Q: What does r²SCAN give for a chemically disordered alloy of Ba2Sn0.222Zr0.778O4 (I4/mmm, #139)?
A: The E_mix is -2.4 meV atom⁻¹, the mixing enthalpy interaction parameter is -0.097 eV per shared site, the ρ_calc is 6.15 g/cm³ and the excess volume relative to Vegard's law is -0.1 %.

Task: estimate the HSE result for CsGaP (Immm, #71) (remark: doubtful).
Answer: calculated minimum direct band gap 1.412 eV

In experiments on SiTe2 (CdI2 type, P-3m1), the density is 4.39 g/cm³ (pycnometry).
Q: What does rev-vdW-DF2 give for 1T-SiTe2?
A: The ρ_calc is 5.67 g/cm³, the E_compound − E_competing phases is 77 meV atom⁻¹ and the DOS at EF is 0.56 per eV per atom.

Q: What does HSE06, corrected for spin-orbit coupling give for Na2CdSnS4 (C2)?
A: The E_f is -0.90 eV/atom.

Q: What does GGA-PBEsol give for In2Al4AsPSb4 (Cm) (+2.25% shear strain between [001] and [010]) (remark: doubtful: the k-mesh, or the interpolation on it, may be too coarse)?
A: The energy relative to the unstrained structure is 0.933 meV atom⁻¹ and the tangential stress is 0.525 GPa.

Q: What does r2SCAN+SOC give for the (0001) face of PdAu3 (P63/mmc, #194) (d_slab = 9.4 Å) (remark: doubtful: it includes the strain energy of another functional's geometry)?
A: The surface energy is 1.09 J m-2.

Task: estimate the r²SCAN result for Al_i diffusion in ordered crystalline InGaZnO4 (triply positive) (remark: r2SCAN's barrier changed by +0.46 eV from the smaller supercell to the larger, so it may not be converged in the cell's size; In r2SCAN a form with the displaced host atom further from the guest, or the host further rearranged, lies up to 0.2 eV below the lowest compact form).
Answer: [0 1 0] migration barrier 1.64 eV, upper-bound migration barrier for 2D percolation within the (0 0 1) plane 2.15 eV and 3D migration energy Em (upper bound) 2.67 eV

Q: What does r2SCAN+rVV10 give for orthorhombic C2Cl6?
A: The E_hull is 0.0 meV atom⁻¹, the atomization energy per atom is 3.21 eV/atom and the ρ_calc is 2.26 g/cm³.

Q: What does r2SCAN+rVV10 give for LaYAs2 (R-3m, #166)?
A: The bulk modulus K is 77 GPa.

Task: estimate the r²SCAN result for Bi2GeS4 (R-3m, #166).
Answer: Eg (r2SCAN, no SOC) 0.96 eV

Q: What does r²SCAN give for Ti2Zn3Ga3 (Pmmm, #47)?
A: The NN Zn–Ga separation is 2.71 angstrom and the NN Ti–Ga separation is 2.72 angstrom.

Task: estimate the r²SCAN result for CaPaNi2P2 (P-3m1, #164).
Answer: magnitude of e²qQ/h at the Ni site 24.0 MHz, highest nuclear quadrupole resonance frequency of nickel 12.0 MHz, EFG tensor eigenvalue Vzz for P -1.20 ×10²¹ V/m² and P-site field-gradient asymmetry parameter 0.00

Q: What does SevenNet-l3i5 (machine-learned potential) give for an O_N center in SrIrBN (P4/nmm, #129) (site fraction 1/8)?
A: The substitution energy E_sub is -3.28 eV.

Q: What does HSE give for ordered CdS0.5Se0.5 (I41/amd, #141) (P = 2 GPa)?
A: The lowest zone-centre optic mode frequency (negative when imaginary) is 48.72 cm-1.

Q: What does GGA-PBEsol give for Zn2HgSe2Te (Cm, #8)?
A: The θD from the mean sound velocity is 206.1 K.

Task: estimate the r²SCAN result for PbGe2Si5 (Pmm2, #25) (P = 2 GPa) (remark: doubtful: the gap is so narrow that the bands may be crossed or inverted).
Answer: calculated minimum direct band gap 0.306 eV

Task: estimate the r2SCAN with HSE06 band edges result for a Cl_O center in yavapaiite-type BaGe(PO4)2 (Wyckoff 4i, x = 0.32, y = 0, z = 0.88, growth conditions giving the defect its lowest formation energy).
Answer: defect formation energy E^f for a mid-gap Fermi level 1.54 eV

Q: What does r2SCAN+rVV10 give for the (111) face of Sc4As3 (Pnma, #62)?
A: The surface energy is 1.39 J m-2.

Task: estimate the r2SCAN with HSE06 band edges result for N-terminated diamond (001) contacted by PtSi (remark: this method failed its lab check).
Answer: electron injection barrier 3.30 eV and hole injection barrier 2.00 eV

Task: estimate the r²SCAN result for CaNiSb (Pnma, #62).
Answer: real part of the dielectric constant at a wavelength of 633 nm 9.1 and optical dielectric constant (imaginary part, 633 nm) 8.4

Task: estimate the r²SCAN result for Sc2InSn (P4/mmm, #123).
Answer: average volume per atom 22.4 Å³ per atom

Task: estimate the r2SCAN+U result for the (010) surface of Ca2FeGaO5 (Pnma) (ending in half a plane of O over Ca, from the bulk band edges).
Answer: surface ionisation energy 4.67 eV

Task: estimate the LAK result for C30H36Br2N2O4 (P-1, #2) (remark: doubtful: it includes the strain energy of another functional's geometry).
Answer: E_f -0.29 eV/atom

Q: What does r2SCAN with HSE06 band edges give for As on Si's site in alpha-quartz SiO2 (P3221)?
A: The donor level (+1/0) above Ev is 4.21 eV, the donor level (+1/0) below Ec is 3.56 eV, the acceptor level (0/-1) above Ev is 4.51 eV and the acceptor level (0/-1) below Ec is 3.27 eV.